Computed values

We ran DFT-PBEsol on Cu1 Mg1 Sc1 Zn1 [P4/nmm] and found that its density of states N(E) averaged over approximately EF ± 0.4 eV is 0.482 states/eV per atom.